Computed values

- SrAu2Zn2In (space group P-3m1): r2SCAN meta-GGA formation energy relative to the convex hull 47 meV atom⁻¹, energy of cohesion 2.81 eV/atom, electronic density of states at the Fermi level N(E_F) 0.34 per eV per atom, Sommerfeld parameter γ from the bare DOS at E_F 4.80 mJ/(mol K²), theoretical density 9.31 g cm⁻³, formation enthalpy with spin-orbit coupling -0.484 eV/atom
- holmium nickel borocarbide(100) surface (HoNi2B2C) (space group I4/mmm), 5.2 Å thin film: PBEsol+DMFT electronic heat capacity coefficient 8.460 mJ/(mol K²)